{"formula": "amorphous Si42.86N57.14", "case": "substitutional palladium impurity at the silicon site (Pd_{Si}), avg. over sites", "xc": "hybrid DFT (HSE06)", "remark": "this method missed its lab check in oxides; a learned potential made the glass; often inside a band", "vertical level above valence band (charge -2 to -3) [eV]": 4.20, "vertical level below conduction band (charge -2 to -3) [eV]": 0.01}